r²SCAN+rVV10 gives Cd₃Te₂Se (Cc) a conventional cell volume (24 atoms) of 777.4 Å³. DFT (r2SCAN) gives ZrCu₂Ga₂ (I4/mmm) a volume of the unit cell of 153.7 Å³ and a number of atoms in the cell of 10.